{"compound": "Ga1 Ru2 V1", "space_group": "P4/mmm", "method": "GGA-PBEsol", "lowest optical-branch frequency at the BZ center (negative for an imaginary mode) [cm-1]": 126.2}
{"compound": "Ag1 Hg2 In1 S4", "space_group": "I-42m", "method": "GGA-PBEsol", "lowest optical-branch frequency at the BZ center (negative for an imaginary mode) [cm-1]": 29.84}
{"compound": "In1 Pt2 Sc1", "space_group": "I-4m2", "method": "GGA-PBEsol", "lowest optical-branch frequency at the BZ center (negative for an imaginary mode) [cm-1]": 83.82, "ρph(300 K) in the ab plane [μΩ-cm]": 12.05, "ρph(300 K) along c [μΩ-cm]": 19.74, "total EPC strength λ": 0.242, "mean free path of electrons at 300 K [nm]": 11.37}
{"compound": "ordered Ti0.5Zr0.5Mo2", "space_group": "F-43m", "method": "r2SCAN meta-GGA", "lowest optical-branch frequency at the BZ center (negative for an imaginary mode) [cm-1]": 175.9}